Simulation summary

r2SCAN with HSE06 band edges run on Bi2GeO5 (Cmc21), N on O's site, site 4a at 0 0.42 0.77 finished: emission width at 300 K (electron capture at charge 0) = 0.52 eV
r2SCAN + spin-orbit coupling run on YFe (P63/mmc, No. 194) finished: orbital moments (spins along c, Y) = -0.001 μB
r²SCAN run on BaFeCd2H8 (P-3m1, No. 164) finished: volume = 11.0 Å³/atom
HSEsol run on MnO2, (001)-oriented film, thickness of about 10 Å, with substitution of the outermost O by Se (remark: doubtful: this k-mesh is coarse for a metal) finished: work function = 5.77 eV
r²SCAN run on WMg6 (Fm-3m, No. 225) finished: volume = 21.7 Å³/atom
r2SCAN+rVV10 and r2SCAN run on NbSbF10 (P-1, No. 2) finished: hole Frohlich coupling = 21.1, mean longitudinal polar phonon = 39 meV
r2SCAN+rVV10 run on CaB2C6 (Fmm2, No. 42) finished: formation energy = -0.20 eV/atom
r²SCAN run on Sc8C3O (R-3m, No. 166) finished: width of hyperbolic range = 0.02 eV, mean interband ε2 from 800 to 2500 nm = 16
PBEsol run on 36H-SiC (P3m1, No. 156), under uniaxial strain of +1.5% in the [0001] direction finished: computed band gap = 1.68 eV [expt.: unstrained SiC (hexagonal, P63mc): band gap 2.86 eV (single crystal, 300 K, indirect, optical absorption)]
r2SCAN+rVV10 with HSE06 band edges run on CuC3NH4I (P-1, No. 2), Cu vacancy (VCu) finished: transition level above valence band (0/-1) = 0.30 eV, transition level below conduction band (0/-1) = 1.73 eV
r²SCAN run on YMn2AlC (Cmcm, No. 63) finished: volume = 15.3 Å³/atom
r²SCAN run on Sm8CoGa3 (P63mc, No. 186) finished: electrons per atom (filled shells, Sm 5d) = 2.2, band centre from the valence band top (filled shells, Sm 5d) = -1.59 eV, electrons per atom (filled shells, Co 3d) = 7.8, band centre from the valence band top (filled shells, Co 3d) = -1.88 eV, electrons per atom (filled shells, Ga 4s) = 1.2, band centre from the valence band top (filled shells, Ga 4s) = -6.21 eV
r2SCAN with HSE06 band edges run on fergusonite LuNbO4 (C2/c), F on O's site, site 8f at 0.17 0.29 0.66, in the growth that favours it most (remark: further charges may be stable) finished: formation energy with Fermi level at valence band top (charge +1) = -3.12 eV, formation energy with Fermi level at valence band top (charge 0) = 0.92 eV
r²SCAN run on Ca2NiCuAs2 (P-6m2) finished: plasma frequency = 3.52 eV, rms Fermi velocity = 5.00 ×10⁵ m/s, resistivity times mean free path = 22.9 ×10⁻¹⁶ Ω m², lowest plasma frequency = 0.69 eV, highest plasma frequency = 4.29 eV, resistivity times mean free path along best axis = 16.1 ×10⁻¹⁶ Ω m²
r²SCAN run on Mg2Pd2Au7 (Immm, No. 71) finished: states at the Fermi level per eV per atom of its element (Pd 4d) = 0.19, states at the Fermi level per eV per atom of its element (Au 5d) = 0.054
r²SCAN run on Sc4P3Te (R-3m, No. 166) finished: formation energy = -1.65 eV/atom
r²SCAN run on Ba2Sr5 (C2/m, No. 12) finished: field gradient's asymmetry (Ba) = 0.55
r2SCAN+U run on MnTa2O6 (P-31m) finished: quadrupole coupling size (Ta) = 1037 MHz, highest NQR line (Ta) = 222 MHz, field gradient Vzz (O) = 2.42 ×10²¹ V/m², field gradient's asymmetry (O) = 0.46, quadrupole coupling size (O) = 1.50 MHz, highest NQR line (O) = 0.433 MHz
r2SCAN+rVV10 shifted to the HSE06 gap run on Pb3SI3Br (P21/m, No. 11) finished: computed onset above band gap = 0.37 eV, onset of direct absorption at 10 per μm = 3.50 eV, direct absorption at 589 nm = 0.00 per μm, efficiency of an ideal solar cell 0.5 μm thick by direct absorption = 4.9 %
r²SCAN run on HfTi3N4 (Pm-3m), (100) surface finished: adsorption energy of H by r2SCAN = -0.32 eV, adsorption energy of OH by r2SCAN = -1.849 eV, adsorption energy of H less that of OH by r2SCAN = 1.53 eV
r2SCAN+rVV10 run on hcp Ni (remark: doubtful) finished: magnetic moment = 0.73 μB/atom [expt.: Ni (fcc, Fm-3m): saturation moment per atom 0.61 μB (298 K)]
r2SCAN + spin-orbit coupling run on BaS2 (C2/c, No. 15) finished: undoped carriers of each sign (900 K) = 4.2e+15 per cm³
HSE06 + spin-orbit coupling run on AuCl (I41/amd, No. 141), conduction-band electrons finished: Seebeck coefficient at 900 K (doping 1e+18 per cm³) = -420 μV/K, Seebeck coefficient at 900 K (doping 1e+19 per cm³) = -230 μV/K, Seebeck coefficient at 900 K (doping 1e+20 per cm³) = -75 μV/K
r²SCAN run on ScTiCu4ZnAl (P4/mmm, No. 123) finished: states at the Fermi level = 0.42 per eV per atom